Q: What does GGA-PBEsol give for Nb2MoO6 in P4_2/mnm, no. 136?
A: The volume of the unit cell is 205.1 Å³ and the number of formula units Z is 2.